First-principles data

According to hybrid DFT (HSE06), In3Ag5 (space group Amm2) has a unit cell volume of 313.0 Å³ and a number of formula units Z of 2.
According to DFT (r2SCAN), Zr3B2 (space group #127) has a unit cell volume (10 atoms) of 152.2 Å³.
At the DFT (r2SCAN) level, rhombohedral BTO shows a unit cell volume (hexagonal axes) of 194.8 Å³, a number of formula units Z of 3 and a volume per atom of 12.99 Å³.
According to DFT (r2SCAN), Ca6GaGe2 (space group #71) has a unit cell volume of 1054 Å³ and a number of formula units Z of 4.
At the DFT (PBEsol) level, Ni4Cu3 (space group #139) shows a unit cell volume of 150.4 Å³, a number of formula units Z of 2 and a volume per atom of 10.74 Å³.
At the DFT (PBEsol) level, L12 Pt3In (space group #221) shows a unit cell volume (4 atoms) of 63.65 Å³.
According to DFT (PBE), ytterbium(II) chloride (space group #61) has a unit cell volume (24 atoms) of 618.2 Å³.
According to SevenNet-0 (machine-learned potential), WMoO6 (space group #99) has a unit cell volume of 116.2 Å³ and a number of formula units Z of 1.
At the DFT (PBEsol) level, B2 MgAg shows a unit cell volume of 35.42 Å³ and a number of atoms in the cell of 2.
According to DFT (r2SCAN), Y3Hg2 (space group #127) has a unit cell volume (Z = 2) of 273.0 Å³.
At the DFT (PBEsol) level, bcc cobalt shows a unit cell volume of 21.10 Å³ and a number of atoms in the cell of 2.
At the optB88-vdW level, HgPbSTe (space group #160) shows a unit cell volume (hexagonal axes) of 432.9 Å³ and a number of formula units Z of 3.
At the DFT (PBEsol) level, CaCu2Al3 (space group P6/mmm) shows a unit cell volume (Z = 1) of 100.4 Å³.
At the hybrid DFT (HSE06) level, B4PAsBiSb (space group #6) shows a unit cell volume of 251.1 Å³ and a number of atoms in the cell of 16.
At the revPBE level, HfSnO4 (space group #88) shows a unit cell volume (Z = 4) of 286.5 Å³.
According to DFT (PBE), Mg4Zn3O7 (space group #12) has a unit cell volume (28 atoms) of 275.9 Å³.
At the DFT (PBE) level, BiYO3 (space group #156) shows a unit cell volume of 74.03 Å³, a number of atoms in the cell of 5 and a volume per atom of 14.81 Å³.
According to MACE-MPA-0 (machine-learned potential), SrMgSn (space group #62) has a unit cell volume of 354.8 Å³ and a number of atoms in the cell of 12.
According to EAM (force field), Ta2WTi3 (space group #38) has a unit cell volume (12 atoms) of 209.7 Å³.
At the PET-MAD-S 1.6 (machine-learned potential) level, WMoN2 (space group #156) shows a unit cell volume of 47.37 Å³, a number of formula units Z of 1 and a volume per atom of 11.84 Å³.
According to WC, Y2AuO4 (space group #139) has a unit cell volume of 187.8 Å³ and a number of formula units Z of 2.
At the r2SCAN+D3(BJ)-ATM level, CaIrO3-type magnesium metagermanate shows a unit cell volume (Z = 4) of 180.6 Å³.
According to DFT (r2SCAN), Li6Ca3Sn5 (space group #71) has a unit cell volume (28 atoms) of 646.0 Å³.
At the r2SCAN+U level, rubidium ferrite (space group #19) shows a unit cell volume of 269.9 Å³, a number of formula units Z of 4 and a volume per atom of 16.87 Å³.
According to r2SCAN+rVV10, L12 yttrium trialuminide has a unit cell volume (4 atoms) of 75.92 Å³ and a volume per atom of 18.98 Å³.
According to DFT (r2SCAN), IrIn2O6 (space group Pnnm) has a unit cell volume (Z = 2) of 237.0 Å³.
At the PET-OMat-S (machine-learned potential) level, Cu2SrGeS4 (space group #121) shows a unit cell volume (Z = 2) of 334.0 Å³.
At the r2SCAN-L level, RbTlBa2Br6 (space group #146) shows a unit cell volume (hexagonal axes) of 1301 Å³, a number of atoms in the cell of 30 and a volume per atom of 43.36 Å³.
According to PET-OMat (a learned potential that was trained on PBE), at its own relaxed structure and not DFT's, Na2O2 (space group P-62m) has a unit cell volume (12 atoms) of 154.0 Å³.
At the DFT (r2SCAN) level, Ge3WN4 (space group #15) shows a unit cell volume (Z = 16) of 1659 Å³.
At the r2SCAN+SOC level, Ta2VN3 (space group #194) shows a unit cell volume (12 atoms) of 120.9 Å³ and a volume per atom of 10.07 Å³.
According to PET-MAD-S 1.6 (machine-learned potential), Mg2Si (space group P63/mmc) has a unit cell volume of 114.9 Å³ and a number of formula units Z of 2.